First-principles data

formula  symmetry  case  method  E_form at the VBM (q = 0) [eV]
RhSbAs  P2₁/c, no. 14  P at the As position, in the growth that favours it most  r2SCAN with HSE06 band edges  0.09